| Formula | Symmetry | Method | Calculated change in the smallest direct energy gap per unit volumetric strain [eV] | Bulk modulus under hydrostatic loading [GPa] |
|---|---|---|---|---|
| orthorhombic lanthanum dititanate | Cmc21, No. 36 | DFT-r2SCAN | 3.36 | 133 |